1. VS4 (C2/c): r2SCAN+rVV10 unit-cell volume 438.6 Å³, number of formula units Z 4
2. Ti3VC2Ga2 (P3m1): LDA unit-cell volume (Z = 1) 100.3 Å³, volume per atom 12.54 Å³